DFT results

orthorhombic Ca3MgGeN4 (Pnna, no. 52) by TASK => calculated excess of the least direct gap over the band gap in TASK 0.00 eV
orthorhombic Li4Zn3Si2O8(O2) (C2221, no. 20) by TASK => calculated excess of the least direct gap over the band gap in TASK 0.04 eV